Calculated properties

Pt2PdSc (No. 123) by PBEsol + spin-orbit coupling => Tc (μ* = 0.10) 0.00 K, Tc (μ* = 0.16) 0.00 K
TbN (No. 225), CB electrons by r2SCAN + spin-orbit coupling (remark: The undoped crystal's own electrons and holes change the coefficient by 10 μV/K or more up to 10¹⁹ per cm³ at 600 K and up to 10¹⁹ at 900 K, and the second set's often at heavier doping and lower temperature too. Those values hang on the gap, and on giving electrons and holes the same relaxation time. r2SCAN usually makes a gap too narrow. In the DFT code and without spin-orbit coupling, HSE06 gives these bands a gap of 0.79 eV) => highest power factor normalised by the relaxation time at 300 K 8.6 ×10¹⁰ W/(m K² s), highest power factor normalised by the relaxation time at 600 K 23 ×10¹⁰ W/(m K² s), highest power factor normalised by the relaxation time at 900 K 41 ×10¹⁰ W/(m K² s)
BaNaAsS3 (No. 14) by DFT-HSE06 => calculated smallest direct band-gap energy Eg,dir 2.68 eV, calculated Eg^SOC 2.68 eV
Sn3GaPt4La2 (No. 115) by DFT-r2SCAN => interband ε2 at 3 eV 7.4, interband ε2 at 5 eV 7.7
CoB (No. 187), lattice fixed to that of RuB by DFT-PBEsol => density of states within about 0.2 eV of the Fermi energy 0.730 states/eV per atom, Fermi velocity averaged over the Fermi surface 2.508 10⁵ m/s, DOS spin polarization near EF -21.63 %, largest on-site spin moment 0.370 μB
Ce3Ba2Se8 (No. 12) by r2SCAN+rVV10 shifted to the HSE06 gap => static refractive index n(0) 2.55, electronic contribution to the dielectric constant 6.49, RI at 589 nm 3.35, long-wavelength birefringence 0.183, birefringence Δn at 589 nm 0.537, E_onset (direct absorption, α = 1/μm) 1.97 eV
Ni10HfSc (No. 47) by r2SCAN + spin-orbit coupling => orbital magnetic moment of scandium with spins along the a axis 0.000 μB, orbital magnetic moment of hafnium with spins along the a axis -0.004 μB, orbital magnetic moment of scandium with spins along the b axis -0.003 μB
GdNaK2F6 (No. 225) by DFT-r2SCAN => Gd atomic magnetic moment μ(Gd) 6.82 μB
InK2CsAs2 (No. 72) by r2SCAN+rVV10 => In 5p electron count per atom (filled states) 1.8, As 4s electron count per atom (filled states) 1.7, centre of gravity of the occupied As 4s states with respect to the top of the valence band -9.41 eV, As 4p electron count per atom (filled states) 4.3, centre of gravity of the occupied As 4p states with respect to the top of the valence band -1.09 eV
CdTl4P4S (R3m), on the lattice of CdIn4P4S by PBE0 => calculated band gap Eg 0.66 eV
ordered Cs0.5Rb2Na0.5Bi (No. 187) by r2SCAN+rVV10 => Cs–Bi nearest-neighbor distance 3.63 Å, Na–Bi nearest-neighbor distance 3.63 Å, nearest-neighbour spacing d(Rb–Rb) 3.74 Å
C15H11F2NO (No. 2) by r2SCAN + spin-orbit coupling => spin-splitting energy ΔE (VB) 0.00 meV, valence-band spin-splitting constant 0.00 eV Å, spin splitting of the conduction band 0.00 meV, conduction-band spin-splitting coefficient α 0.00 eV Å
AuCa3 (No. 62) by DFT-r2SCAN => interband ε2 at 3 eV 2.6, interband ε2 at 5 eV 3.5
Sr2GaCmO5 (Fmmm) by DFT-r2SCAN => calculated smallest direct band-gap energy Eg,dir 3.64 eV
BaAg3Si2 (C2/m) by DFT-r2SCAN => Ba 5d PDOS at EF (states/eV/Ba atom) 0.59, Ag 4d PDOS at EF (states/eV/Ag atom) 0.11, Si 3p PDOS at EF (states/eV/Si atom) 0.77
HfPtLi4O6 (No. 5) by DFT-r2SCAN => r2SCAN band gap without spin-orbit coupling 2.74 eV
Cu2CoCa2O5 (No. 65) by DFT-r2SCAN => average volume per atom 11.8 Å3/atom
UInLiBr6 (No. 163) by r2SCAN+U shifted to the HSE06 gap => ordinary refractive index at 589 nm 2.03, refractive index along the c axis at 589 nm 2.05
PbNi7 (No. 187) by SevenNet-0 (machine-learned potential) => GH 48.10 GPa, polycrystalline Young's modulus (Hill) 130.8 GPa, elastic stiffness coefficient c11 195.3 GPa, elastic stiffness coefficient c12 122.0 GPa, elastic stiffness coefficient c13 119.8 GPa, elastic stiffness coefficient c33 310.8 GPa
ZnPbSe2 (No. 122) by DFT-PBEsol (remark: doubtful: the cell is unstable against strain in DFT) => elastic stiffness coefficient c11 106.1 GPa, elastic stiffness coefficient c12 60.50 GPa, elastic stiffness coefficient c13 35.15 GPa, elastic stiffness coefficient c33 25.28 GPa, elastic stiffness coefficient c44 7.66 GPa
rutile TiO2 (P42/mnm), vacancy of O next to interstitial H by DFT-HSE06 (remark: sensitive to the host's soft mode; v_O–H_i(+3) may not be converged; the atom fills the vacancy) => (+1/+3) thermodynamic transition level above the valence band edge 2.66 eV, (+1/+3) thermodynamic transition level below the conduction band edge 0.72 eV
Tm2NdCs3Se6 (No. 12) by r2SCAN+rVV10 => Tm–Se nearest-neighbor distance 2.85 Å, Nd–Se nearest-neighbor distance 2.96 Å, Cs–Se nearest-neighbor distance 3.51 Å
film of Cmcm NaAlF4 (010) on P63mc ZnO (11-20) by r2SCAN+rVV10 with HSE06 band edges => hole barrier from NaAlF4 into ZnO -3.54 eV, electron barrier from ZnO into NaAlF4 3.23 eV
V2Mg3O8 (No. 64), T = 300 K by DFT-r2SCAN => median free path ℓ of the phonons that carry heat 50 nm, median velocity of the phonons responsible for heat conduction 4.2 km/s, median τph (heat carriers) 11 ps
NpBiBa2O6 (No. 12) by DFT-HSE06 => calculated band gap Eg 2.91 eV
Ca6Te5Se (No. 12), CB electrons by r2SCAN + spin-orbit coupling => Seebeck coefficient S at T = 300 K and doping concentration 1e+18 cm⁻³ -489 μV K⁻¹, Seebeck coefficient S at T = 300 K and doping concentration 1e+19 cm⁻³ -294 μV K⁻¹, Seebeck coefficient S at T = 300 K and doping concentration 1e+20 cm⁻³ -120 μV K⁻¹, Seebeck coefficient S at T = 300 K and doping concentration 1e+21 cm⁻³ -27 μV K⁻¹
SnCo4Zr (No. 216) by r2SCAN + spin-orbit coupling => orbital magnetic moment of zirconium with spins along the a axis -0.015 μB, orbital magnetic moment of cobalt with spins along the a axis 0.083 μB, orbital magnetic moment of tin with spins along the a axis -0.002 μB
CrO2F2 (No. 14), p-type transport by r2SCAN + spin-orbit coupling (remark: The holes are so heavy that they may hop rather than move in bands, which the calculation assumes) => Seebeck coefficient S at T = 300 K and doping concentration 1e+18 cm⁻³ 827 μV K⁻¹, Seebeck coefficient S at T = 300 K and doping concentration 1e+19 cm⁻³ 628 μV K⁻¹, Seebeck coefficient S at T = 300 K and doping concentration 1e+20 cm⁻³ 430 μV K⁻¹, Seebeck coefficient S at T = 300 K and doping concentration 1e+21 cm⁻³ 230 μV K⁻¹
BaGaThN3 (P21/m) by DFT-r2SCAN => Ga–N nearest-neighbor distance 1.89 Å, Th–N nearest-neighbor distance 2.32 Å, Ba–N nearest-neighbor distance 2.73 Å
Fddd Ag2SeO4 (001)/P-3m1 TiS2 (0001) stack by r2SCAN+rVV10 => ideal work of separation (W_sep) 0.397 J/m^2, shortest interatomic distance across the interface 2.78 Å
Al3GaY3P7 (No. 160) by evGW0@r2SCAN => calculated band gap Eg 2.04 eV
YCuSeS (P3m1) by DFT-r2SCAN => maximum longitudinal piezoelectric coefficient e33* 0.34 C/m2, maximum longitudinal piezoelectric strain coefficient 4.1 pC/N, max. piezo charge constant d (shear mode) 8.1 pC/N, hydrostatic piezoelectric strain coefficient (magnitude) 0.9 pC/N, max. longitudinal piezo voltage constant g 30.8 mV m/N, highest electromechanical coupling constant K² (thickness mode) 0.7 %